First-principles data

At the HSE06, of the electrons alone, at long wavelengths level, HfTi3O8 (Ia-3, #206) shows a refractive index of 2.458 and a birefringence of 0.000.